Mn₂Pd₃Au₄ in C2/m by r2SCAN => elastic modulus c46 2.6 GPa
MgGaAlTe₂Se₂ in P1 by r2SCAN+rVV10 => elastic modulus c24 -7.0 GPa, elastic modulus c25 2.0 GPa, elastic modulus c26 1.1 GPa, elastic modulus c34 -5.9 GPa, elastic modulus c35 0.1 GPa, elastic modulus c36 -0.3 GPa
MnB₄ (manganese tetraboride) in Immm by r2SCAN => elastic modulus c44 195 GPa, elastic modulus c55 250 GPa, elastic modulus c66 257 GPa
Na₄CoAuO₅ in Cmcm by r2SCAN+U => elastic modulus c44 44.3 GPa, elastic modulus c55 13.1 GPa, elastic modulus c66 32.1 GPa
BaSrPdIn in R3m by r2SCAN+rVV10 (remark: elastically unstable) => elastic modulus c11 35.9 GPa, elastic modulus c12 37.5 GPa, elastic modulus c13 8.9 GPa, elastic modulus c33 15.7 GPa, elastic modulus c44 4.8 GPa, elastic modulus c14 2.3 GPa
alpha′-Ag3In in Pm-3m by r2SCAN => elastic modulus c11 98.6 GPa, elastic modulus c12 88.2 GPa, elastic modulus c44 40.8 GPa
B₈O in Cm by r2SCAN => elastic modulus c46 -19.5 GPa
CaRh₆SiP₃ in P6̄m2 by r2SCAN => elastic modulus c11 347 GPa, elastic modulus c12 131 GPa, elastic modulus c13 166 GPa, elastic modulus c33 292 GPa, elastic modulus c44 47.4 GPa
Cs₂KCo(CN)₆ in P2₁/c by r2SCAN => elastic modulus c44 5.9 GPa, elastic modulus c55 4.3 GPa, elastic modulus c66 8.4 GPa, elastic modulus c15 0.0 GPa, elastic modulus c25 -0.2 GPa, elastic modulus c35 1.6 GPa
La₂BiAs₃ in Imm2 by r2SCAN+rVV10 => elastic modulus c44 20.6 GPa, elastic modulus c55 52.7 GPa, elastic modulus c66 22.4 GPa
Y₂Au₃Ga₂ in C2/m by r2SCAN => elastic modulus c44 57.0 GPa, elastic modulus c55 40.6 GPa, elastic modulus c66 54.2 GPa, elastic modulus c15 1.7 GPa, elastic modulus c25 -6.2 GPa, elastic modulus c35 6.6 GPa
V₇(PO₄)₆ in P1̄ by r2SCAN+U => elastic modulus c24 6.7 GPa, elastic modulus c25 -3.9 GPa, elastic modulus c26 -1.6 GPa, elastic modulus c34 16.1 GPa, elastic modulus c35 3.2 GPa, elastic modulus c36 -2.9 GPa
Na₄VO₄(OH) in Pnma by r2SCAN => elastic modulus c11 77.2 GPa, elastic modulus c12 33.1 GPa, elastic modulus c13 30.7 GPa, elastic modulus c22 104 GPa, elastic modulus c23 31.7 GPa, elastic modulus c33 88.7 GPa
Pd₂PtAl in Fmmm by r2SCAN => elastic modulus c11 213 GPa, elastic modulus c12 186 GPa, elastic modulus c13 173 GPa, elastic modulus c22 239 GPa, elastic modulus c23 156 GPa, elastic modulus c33 244 GPa
GeB₂O₃F₂ in P31m by r2SCAN+rVV10 => elastic modulus c11 279 GPa, elastic modulus c12 83.5 GPa, elastic modulus c13 14.6 GPa, elastic modulus c33 70.4 GPa, elastic modulus c44 36.7 GPa, elastic modulus c15 5.2 GPa
CuIn₂Se₄ in I4̄ by r2SCAN+rVV10 => elastic modulus c11 49.8 GPa, elastic modulus c12 35.4 GPa, elastic modulus c13 32.4 GPa, elastic modulus c33 49.4 GPa, elastic modulus c44 19.7 GPa, elastic modulus c66 20.3 GPa
Mg₄In₇Sn in P1̄ by r2SCAN => elastic modulus c11 62.7 GPa, elastic modulus c12 36.4 GPa, elastic modulus c13 35.9 GPa, elastic modulus c22 62.4 GPa, elastic modulus c23 41.2 GPa, elastic modulus c33 59.8 GPa
CaV₂O₆ (calcium metavanadate) in C2/c by r2SCAN => elastic modulus c46 -3.4 GPa
Au₂Al₂Sn in P6₃/mmc by r2SCAN => elastic modulus c11 141 GPa, elastic modulus c12 103 GPa, elastic modulus c13 63.8 GPa, elastic modulus c33 192 GPa, elastic modulus c44 52.7 GPa
Tl₂SnO₃ in Pnma by r2SCAN => elastic modulus c11 90.9 GPa, elastic modulus c12 26.7 GPa, elastic modulus c13 22.4 GPa, elastic modulus c22 168 GPa, elastic modulus c23 20.8 GPa, elastic modulus c33 50.9 GPa
Np₂O₅ (neptunium pentoxide) in C2/c by r2SCAN => elastic modulus c11 213 GPa, elastic modulus c12 27.9 GPa, elastic modulus c13 63.5 GPa, elastic modulus c22 247 GPa, elastic modulus c23 97.5 GPa, elastic modulus c33 158 GPa
Ca₂NiNbO₆ in P2₁/m by r2SCAN+U => elastic modulus c46 -0.3 GPa
BaNd₂CoO₅ in Immm by r2SCAN+U => elastic modulus c44 37.1 GPa, elastic modulus c55 79.0 GPa, elastic modulus c66 34.8 GPa
WOF₃ in P2₁2₁2₁ by r2SCAN+U and HSE06 => elastic modulus c44 35.7 GPa, elastic modulus c55 40.4 GPa, elastic modulus c66 24.0 GPa